DFT results

Compound & Symmetry & System & Theory & Donor ionisation energy E$_{CBM}$ − E$_{D}$ from the HSE06 hybrid functional [eV] & min(E$_{T}$ − E$_{V}$, E$_{C}$ − E$_{T}$) for the deepest defect level in HSE06 [eV] \\
\hline
Mg2OsH6 & Fm-3m & Sc on Mg's site & the study of a defect in HSE06 (on r2SCAN's structures) & 0.64 & 0.64 \\